Simulation summary

Calculations on FrCa₂Ta₃O₁₀ (francium calcium tantalum oxide) (No. 123) with r2SCAN meta-GGA yield a distance to the next valence band of 0.00 eV. With r2SCAN+rVV10, we obtain for Rb₂LiYBr₆ elpasolite (No. 225) a distance to the next valence band of 0.00 eV. With r2SCAN+rVV10, we obtain for AgCN (No. 160) a distance to the next valence band of 2.00 eV. With r2SCAN meta-GGA, we obtain for Na₂WTe₄O₁₂ (No. 15) a distance to the next valence band of 0.00 eV.